compound & space group & method & superconducting transition temperature from anisotropic Eliashberg theory with the r2SCAN functional [K] \\
\hline
Ti4SiC2 & Cmcm, No. 63 & anisotropic Eliashberg theory in r2SCAN & 0.0 \\
V2SiC & P63/mmc, No. 194 & anisotropic Eliashberg theory in r2SCAN & 0.0 \\